Computed values

Task: estimate the r²SCAN result for Rh₅Be₇ in Immm, no. 71.
Answer: imaginary dielectric function ε2 (interband only) at 3 eV 15 and imaginary dielectric function ε2 (interband only) at 5 eV 6.2

Task: estimate the r²SCAN result for Ni3Cu3Al2 in Pmmm.
Answer: imaginary dielectric function ε2 (interband only) at 3 eV 11 and imaginary dielectric function ε2 (interband only) at 5 eV 7.2

Q: What does r²SCAN give for Ca₂InSn in P4/mmm, no. 123?
A: The imaginary dielectric function ε2 (interband only) at 0.5 eV is 82, the imaginary dielectric function ε2 (interband only) at 0.75 eV is 37, the imaginary dielectric function ε2 (interband only) at 1 eV is 30, the imaginary dielectric function ε2 (interband only) at 1.25 eV is 24, the imaginary dielectric function ε2 (interband only) at 1.5 eV is 24 and the imaginary dielectric function ε2 (interband only) at 2 eV is 11.

Q: What does r²SCAN give for HfPt₄Zn₂In in P4/mmm, no. 123?
A: The imaginary dielectric function ε2 (interband only) at 0.5 eV is 30, the imaginary dielectric function ε2 (interband only) at 0.75 eV is 27, the imaginary dielectric function ε2 (interband only) at 1 eV is 23, the imaginary dielectric function ε2 (interband only) at 1.25 eV is 15, the imaginary dielectric function ε2 (interband only) at 1.5 eV is 17 and the imaginary dielectric function ε2 (interband only) at 2 eV is 17.

Task: estimate the r²SCAN result for Zr4CBi2N in P-3m1.
Answer: imaginary dielectric function ε2 (interband only) at 0.5 eV 47, imaginary dielectric function ε2 (interband only) at 0.75 eV 28, imaginary dielectric function ε2 (interband only) at 1 eV 35, imaginary dielectric function ε2 (interband only) at 1.25 eV 32, imaginary dielectric function ε2 (interband only) at 1.5 eV 23 and imaginary dielectric function ε2 (interband only) at 2 eV 16

Q: What does r²SCAN give for BaRh2Al5 in Immm?
A: The imaginary dielectric function ε2 (interband only) at 3 eV is 7.8 and the imaginary dielectric function ε2 (interband only) at 5 eV is 6.4.

Task: estimate the r²SCAN result for Ti₂ZnB₂ in Cmmm, no. 65.
Answer: imaginary dielectric function ε2 (interband only) at 3 eV 14 and imaginary dielectric function ε2 (interband only) at 5 eV 9.5

Task: estimate the r²SCAN result for LaRhCuGaSn in P4/nmm, no. 129.
Answer: imaginary dielectric function ε2 (interband only) at 0.5 eV 52, imaginary dielectric function ε2 (interband only) at 0.75 eV 49, imaginary dielectric function ε2 (interband only) at 1 eV 40, imaginary dielectric function ε2 (interband only) at 1.25 eV 31, imaginary dielectric function ε2 (interband only) at 1.5 eV 24 and imaginary dielectric function ε2 (interband only) at 2 eV 13